We ran r2SCAN meta-GGA on La3IrAl3Ge2 (space group P-62m) and found that its field gradient Vzz (La) is -3.92 ×10²¹ V/m², its quadrupole coupling size (La) is 19.5 MHz, its highest NQR line (La) is 4.17 MHz, its field gradient Vzz (Al) is -3.14 ×10²¹ V/m² and its field gradient's asymmetry (Al) is 0.23. We ran r2SCAN meta-GGA on Ti5Ir4Al (space group P4/mmm) and found that its reflectance at 589 nm is 44.84 %, its refractive index at 589 nm is 3.627, its extinction coefficient at 589 nm is 2.211, its refractive index at 193 nm is 1.346 and its extinction coefficient at 193 nm is 2.388. We ran HSE06 + SOC on electron carriers in BaTa6O16 (space group Amm2) and found that its Seebeck coefficient at 600 K (doping 1e+18 per cm³) is -633 μV/K, its Seebeck coefficient at 600 K (doping 1e+19 per cm³) is -435 μV/K, its Seebeck coefficient at 600 K (doping 1e+20 per cm³) is -242 μV/K and its Seebeck coefficient at 600 K (doping 1e+21 per cm³) is -83 μV/K. We ran r2SCAN meta-GGA on FeAl2 (space group Fddd) (temperature: 600 K) and found that its median free path (heat carriers) is 8.1 nm, its median speed (heat carriers) is 3.6 km/s and its median lifetime (heat carriers) is 2.1 ps. When CuV(PO4)2 (space group P21/m) is calculated with HSE06 hybrid DFT, the calculated band gap is 2.74 eV. When F_Te in RuAsTe (space group P21/c) is calculated with HSE06 hybrid DFT, the transition level above valence band (+1/0) is 1.11 eV and the transition level below conduction band (+1/0) is 0.53 eV. When WOF4 (tungsten(VI) oxytetrafluoride) (space group I4) is calculated with r2SCAN+rVV10 and r2SCAN, the electron Frohlich coupling is 5.90 and the mean longitudinal polar phonon is 63 meV. We ran r2SCAN meta-GGA on Y2AsP (space group P4/mmm) and found that its electrons per atom (filled shells, Y 4d) is 1.9, its electrons per atom (filled shells, As 4s) is 1.5, its band centre from the Fermi level (filled shells, As 4s) is -10.38 eV, its electrons per atom (filled shells, As 4p) is 4.0, its band centre from the Fermi level (filled shells, As 4p) is -2.27 eV and its electrons per atom (filled shells, P 3p) is 4.0.